Simulation summary

* trigonal NiRhAsBi in No. 156: PBE unit-cell volume 72.83 Å³, number of atoms in the cell 4, volume per atom 18.21 Å³
* rhombohedral PdAu₂Zn₂ in No. 166: PBEsol unit-cell volume (hexagonal axes) 226.6 Å³, number of formula units Z 3
* tetragonal Hf₂Ga₅ in No. 127: MACE-MPA-0 (machine-learned potential) unit-cell volume (14 atoms) 263.5 Å³
* CaCr2O(PO4)2 in Pnma: r2SCAN+U unit-cell volume (Z = 4) 651.8 Å³
* monoclinic SiSSe in No. 14: BEEF-vdW unit-cell volume (Z = 4) 337.0 Å³, volume per atom 28.09 Å³
* monoclinic ordered In₀.₅Ga₀.₅As₀.₅Sb₀.₅ in No. 11: HSE06 unit-cell volume 195.9 Å³, number of atoms in the cell 8
* monoclinic Ti₄Se₅Te₃ in No. 6: r2SCAN+D3(BJ) unit-cell volume 293.3 Å³, number of formula units Z 1
* Nb5Cu in P4/mmm: PET-OMat-S (machine-learned potential) unit-cell volume (6 atoms) 104.0 Å³
* rutile ZnF₂ in No. 136: PET-OMAD-S (machine-learned potential) unit-cell volume (Z = 2) 69.76 Å³
* Mg3ZnS2Se2 in R3m: LDA unit-cell volume (hexagonal axes, 24 atoms) 555.1 Å³, volume per atom 23.13 Å³
* Au4SnSb in P4mm: HSE06 unit-cell volume (6 atoms) 124.7 Å³
* orthorhombic LiB₄CN₃ in No. 63: r²SCAN unit-cell volume (Z = 4) 343.1 Å³
* hexagonal Zn₂Mo₃O₈ in No. 186: r2SCAN+rVV10 unit-cell volume (26 atoms) 282.9 Å³, volume per atom 10.88 Å³
* In2GeMoS8 in I-4m2: PBEsol unit-cell volume (Z = 2) 896.0 Å³
* FePt4 in C2/m: PET-OMat-S (machine-learned potential) unit-cell volume (Z = 2) 150.1 Å³
* rhombohedral Ba₂ZnWO₆ in No. 166: PET-MAD-S 1.6 (machine-learned potential) unit-cell volume (hexagonal axes, 60 atoms) 836.2 Å³
* triclinic YInZn₂Si₂N₆ in No. 1: revPBE unit-cell volume 152.0 Å³, number of atoms in the cell 12
* hexagonal Ti₄GeSiC₂ in No. 187: r²SCAN unit-cell volume 104.6 Å³, number of formula units Z 1
* TiVO4 in Cmmm: PBE unit-cell volume 124.2 Å³, number of atoms in the cell 12
* orthorhombic K₂CuVSe₄ in No. 70: r²SCAN unit-cell volume (Z = 8) 1785 Å³
* monoclinic SbP in No. 12: r2SCAN+rVV10 unit-cell volume (8 atoms) 205.9 Å³, volume per atom 25.74 Å³
* tetragonal Zr₂Ge in No. 139: r²SCAN unit-cell volume (Z = 4) 240.0 Å³
* tetragonal SrAuIn₂Ge in No. 107: r²SCAN unit-cell volume 246.2 Å³, number of atoms in the cell 10, volume per atom 24.62 Å³
* monoclinic Mn₂VS₄ in No. 12: PET-OMat-S (machine-learned potential) unit-cell volume (14 atoms) 214.3 Å³
* cubic Mg₂NiRh in No. 225: r²SCAN unit-cell volume (Z = 4) 226.9 Å³, volume per atom 14.18 Å³
* BaSn2S3 in C2/c: r2SCAN+rVV10 unit-cell volume (Z = 4) 681.4 Å³
* trigonal Lu₂₇In₇ZrN₃₅ in No. 143: r²SCAN unit-cell volume 964.6 Å³, number of formula units Z 1
* orthorhombic BaSnBi in No. 63: r2SCAN+rVV10 unit-cell volume (12 atoms) 423.0 Å³
* cubic Zn₃Pb in No. 221: RPBE unit-cell volume (Z = 1) 80.77 Å³, volume per atom 20.19 Å³
* Cu2Au6In in C2/m: r²SCAN unit-cell volume (Z = 2) 300.6 Å³, volume per atom 16.70 Å³
* orthorhombic UBC in No. 63: r²SCAN unit-cell volume (Z = 4) 141.9 Å³
* Zr2ON2 in Iba2: r²SCAN unit-cell volume 1046 Å³, number of atoms in the cell 80, volume per atom 13.07 Å³